DFT results

r2SCAN meta-GGA predicts that intermetallic SrAg2Al (#62) has a strontium 4d density of states at the Fermi energy per eV per strontium atom of 0.37, a silver 4d density of states at the Fermi energy per eV per silver atom of 0.041 and an aluminum 3p density of states at the Fermi energy per eV per aluminum atom of 0.52.

r2SCAN+U predicts that rubidium actinium cobalt oxide (RbAc2CoO5) (#127) has a total magnetic moment per atom of 0.2 μB per atom.